Calculated properties

V$_{7}$S$_{8}$ (C2/m), (11$\bar{1}$) facet by r²SCAN → molecular N$_{2}$ adsorption energy (DFT, r2SCAN) -1.23 eV
Sr$_{2}$Nb$_{5}$O$_{9}$ (P4/mmm), (001) facet by r²SCAN → molecular N$_{2}$ adsorption energy (DFT, r2SCAN) -1.35 eV